| Crystal | Symmetry | Theory | Result |
|---|---|---|---|
| MgCrV(PO4)2F2 | P-1, no. 2 | r2SCAN+U | largest spin moment within a sphere 2.45 μB |
| cesium copper fluoride (Cs2Cu2F7) | C2/m, no. 12 | r2SCAN | largest spin moment within a sphere 0.37 μB |
| VOF2 | P2, no. 3 | r2SCAN+U | largest spin moment within a sphere 0.74 μB; best other order less best altermagnet -1.0 meV per magnetic atom |
| Y6Al2Sn intermetallic | Immm, no. 71 | r2SCAN | largest spin moment within a sphere 0.19 μB |
| UBr4F | I4/m | r2SCAN+rVV10 | largest spin moment within a sphere 1.05 μB |
| lanthanum iron silicide (La3Fe2Si4) | C2/m, no. 12 | r2SCAN | largest spin moment within a sphere 2.33 μB |
| MoMn4Al | F-43m | r2SCAN | largest spin moment within a sphere 2.63 μB; best other order less best altermagnet -24 meV per magnetic atom |
| iron aluminum chloride (FeAl2Cl8) | C2/m, no. 12 | r2SCAN+U+rVV10 | largest spin moment within a sphere 3.63 μB |
| Hg2Os2O7 pyrochlore | - | r2SCAN | largest spin moment within a sphere 1.00 μB; best other order less best altermagnet -16 meV per magnetic atom |
| CrPd4Au | C2/m | r2SCAN | largest spin moment within a sphere 3.43 μB |